AlB3N4 (space group Imm2) by r²SCAN+D3(BJ) → volume of the unit cell 165.5 Å³, number of atoms in the cell 16
AuEuMg2 (space group Cmcm) by hybrid DFT (HSE06) → volume of the unit cell (Z = 4) 411.3 Å³, volume per atom 25.71 Å³
O8ScTlW2 (space group P-3m1) by r²SCAN+rVV10 → volume of the unit cell 213.0 Å³, number of atoms in the cell 12
Cd3Te4Zn (space group P-43m) by r²SCAN+rVV10 → volume of the unit cell (8 atoms) 263.0 Å³, volume per atom 32.87 Å³